## hexagonal TmRhSn(11-20) surface (P-62m), terminated by 2 Tm, with Sn beneath
r2SCAN results
work function φ: 3.48 eV

## Fe6Al2B (P-62m), (11-20) surface, ending in Fe over 2 Fe and Al2B
r2SCAN results
work function φ: 4.57 eV

## triclinic Ba2Ru7O18(011) surface (P-1), terminated by O (out of 3 O), with O, Ru, 2 O (out of 3 O) and Ru beneath
r2SCAN results
work function φ: 5.25 eV

## trigonal Sc2Hf3N4(0001) surface (P-3m1), Hf-terminated, with N beneath
r2SCAN results
work function φ: 4.73 eV